Simulation summary

Compound	Symmetry	Method	Result
Ca<sub>2</sub>MgH<sub>6</sub>	P-3m1	PBEsol+D3(BJ)	computed minimum vertical band gap 2.334 eV
Ba<sub>2</sub>Sb<sub>2</sub>Se<sub>5</sub>	P2<sub>1</sub>	HSE06	computed band gap 1.5 eV
BaSrPd<sub>2</sub>Al<sub>4</sub>	Amm2	r2SCAN	imaginary part of the dielectric constant due to interband transitions at 3 eV 8.3; imaginary part of the dielectric constant due to interband transitions at 5 eV 4.7
Cs2CaCuCl6	I4/mmm	HSE06	maximum absolute local magnetic moment on Cu (atomic-sphere integration) 0.72 μB